Simulation summary

compound & symmetry & case & functional & result \\
\hline
CuPt5Co4 & #123 & +3% biaxial strain in the (001) plane, other dimensions held & PBEsol+DMFT & largest lasting moment of a d shell in the paramagnet 1.646 μB; largest instantaneous moment of a d shell 1.935 μB; mass enhancement of the quasiparticles 3.947 \\
Ru4FeZr & #216 & - & PBEsol+DMFT & largest lasting moment of a d shell in the paramagnet 2.886 μB; largest instantaneous moment of a d shell 3.024 μB \\
FePtCo4 & #25 & - & PBEsol+DMFT & largest lasting moment of a d shell in the paramagnet 2.089 μB; largest instantaneous moment of a d shell 2.538 μB \\
V2TaSi6 & #21 & - & PBEsol+DMFT & largest lasting moment of a d shell in the paramagnet 0.201 μB; largest instantaneous moment of a d shell 1.838 μB; mass enhancement of the quasiparticles 1.161 \\
Tl-2212 (Tl2Cu2CaBa2O8) & - & at 4 GPa & PBEsol+DMFT & largest lasting moment of a d shell in the paramagnet 0.114 μB; largest instantaneous moment of a d shell 0.718 μB; mass enhancement of the quasiparticles 1.373 \\
NbZr2 & #139 & - & PBEsol+DMFT & largest lasting moment of a d shell in the paramagnet 0.241 μB; largest instantaneous moment of a d shell 1.789 μB; mass enhancement of the quasiparticles 1.073 \\
NiS2 (nickel disulfide) & #186 & - & PBEsol+DMFT & largest lasting moment of a d shell in the paramagnet 0.051 μB; largest instantaneous moment of a d shell 1.038 μB; mass enhancement of the quasiparticles 1.088 \\
RuSc6S2 & #189 & - & PBEsol+DMFT & largest lasting moment of a d shell in the paramagnet 0.036 μB; largest instantaneous moment of a d shell 1.477 μB; mass enhancement of the quasiparticles 1.013 \\
GdCo3Pt2 & P6/mmm & - & PBEsol+DMFT & largest lasting moment of a d shell in the paramagnet 1.066 μB; largest instantaneous moment of a d shell 1.702 μB; mass enhancement of the quasiparticles 2.839 \\
Cu3Au-type Pt3Ti & - & - & PBEsol+DMFT & largest lasting moment of a d shell in the paramagnet 0.105 μB; largest instantaneous moment of a d shell 1.554 μB; mass enhancement of the quasiparticles 1.077 \\
Heusler Fe2MnSi & - & -0.8% biaxial strain in the (110) plane & PBEsol+DMFT & largest lasting moment of a d shell in the paramagnet 2.638 μB; largest instantaneous moment of a d shell 2.991 μB \\
GaCo3Mg2 & #166 & - & PBEsol+DMFT & largest lasting moment of a d shell in the paramagnet 0.714 μB; largest instantaneous moment of a d shell 1.506 μB; mass enhancement of the quasiparticles 2.420 \\
Ti6Ga2C & Fm-3m & - & PBEsol+DMFT & largest lasting moment of a d shell in the paramagnet 0.277 μB; largest instantaneous moment of a d shell 1.632 μB; mass enhancement of the quasiparticles 1.250 \\
Fe (iron) & #225 & (111) facet, 9.8 Å film & PBEsol+DMFT & largest lasting moment of a d shell in the paramagnet 0.963 μB; largest instantaneous moment of a d shell 2.088 μB; mass enhancement of the quasiparticles 2.087 \\
TiHfSe2Te2 & #156 & - & PBEsol+DMFT & largest lasting moment of a d shell in the paramagnet 0.110 μB; largest instantaneous moment of a d shell 1.498 μB; mass enhancement of the quasiparticles 1.115 \\
Rb2MnI6 & Fm-3m & on the lattice of K2MnI6 & PBEsol+DMFT & largest lasting moment of a d shell in the paramagnet 3.768 μB; largest instantaneous moment of a d shell 3.934 μB \\
double perovskite CoCa2TeO6 & - & neutral O vacancy (site 3 of 3), 40-atom cell & PBEsol+DMFT & largest lasting moment of a d shell in the paramagnet 2.908 μB; largest instantaneous moment of a d shell 2.933 μB \\
CoAl (cobalt aluminide) & #198 & - & PBEsol+DMFT & largest lasting moment of a d shell in the paramagnet 0.225 μB; largest instantaneous moment of a d shell 1.351 μB \\
Co8RhPt & P4/m & - & PBEsol+DMFT & largest lasting moment of a d shell in the paramagnet 0.934 μB; largest instantaneous moment of a d shell 1.687 μB; mass enhancement of the quasiparticles 2.472 \\
PdKS6Br & #149 & - & PBEsol+DMFT & largest lasting moment of a d shell in the paramagnet 0.056 μB; largest instantaneous moment of a d shell 0.832 μB; mass enhancement of the quasiparticles 1.014 \\
MoF3 (molybdenum trifluoride) & #221 & - & PBEsol+DMFT & largest lasting moment of a d shell in the paramagnet 2.864 μB; largest instantaneous moment of a d shell 2.957 μB \\
CoInI3 & #12 & on the lattice of InMnI3 & PBEsol+DMFT & largest lasting moment of a d shell in the paramagnet 2.900 μB; largest instantaneous moment of a d shell 2.921 μB \\
Pt8CuCo & #65 & - & PBEsol+DMFT & largest lasting moment of a d shell in the paramagnet 1.843 μB; largest instantaneous moment of a d shell 2.025 μB \\
In3TiC3 & #194 & - & PBEsol+DMFT & largest lasting moment of a d shell in the paramagnet 0.277 μB; largest instantaneous moment of a d shell 1.539 μB; mass enhancement of the quasiparticles 1.183 \\
Ti4CaBa3O10 & #139 & on the lattice of Ba3EuTi4O10 & PBEsol+DMFT & largest lasting moment of a d shell in the paramagnet 0.192 μB; largest instantaneous moment of a d shell 1.303 μB; mass enhancement of the quasiparticles 1.340 \\
NiPtRh2 & #123 & - & PBEsol+DMFT & largest lasting moment of a d shell in the paramagnet 0.372 μB; largest instantaneous moment of a d shell 1.290 μB \\
Ru2SrGeAs & #107 & - & PBEsol+DMFT & largest lasting moment of a d shell in the paramagnet 0.079 μB; largest instantaneous moment of a d shell 1.438 μB; mass enhancement of the quasiparticles 1.121 \\
Pt2Ni7 & #189 & - & PBEsol+DMFT & largest lasting moment of a d shell in the paramagnet 0.371 μB; largest instantaneous moment of a d shell 1.057 μB; mass enhancement of the quasiparticles 2.109 \\
TiSc2C2 & #12 & on the lattice of Sc2MnC2 & PBEsol+DMFT & largest lasting moment of a d shell in the paramagnet 0.124 μB; largest instantaneous moment of a d shell 1.547 μB; mass enhancement of the quasiparticles 1.062 \\
VTe2 & P63mc & +0.75% biaxial strain in the (0001) plane & PBEsol+DMFT & largest lasting moment of a d shell in the paramagnet 0.955 μB; largest instantaneous moment of a d shell 2.120 μB; mass enhancement of the quasiparticles 1.904 \\
MnMg6As2 & #189 & -1.5% uniaxial strain along [0001] & PBEsol+DMFT & largest lasting moment of a d shell in the paramagnet 3.109 μB; largest instantaneous moment of a d shell 3.235 μB \\